Calculated properties

a-N-H-Si (33 at.% H and 33 at.% Si, balance N, mass density 2.210 g cm⁻³) / r2SCAN+rVV10 (remark: a learned potential made the glass) / elastic modulus (E) 101.677 GPa / average bond distance 1.750 angstrom / energy of formation from the elements -0.663 eV per atom / p 0.399 GPa